Calculated properties

Compound; Symmetry; Method; Result
GeBiTe₃; R3̄; PBEsol+D3(BJ); unit-cell volume (hexagonal axes, Z = 6) 905.7 Å³
intermetallic Rh₃Ag₂; R3̄m; PBEsol; "unit-cell volume (hexagonal axes) 219.5 Å³; number of formula units Z 3"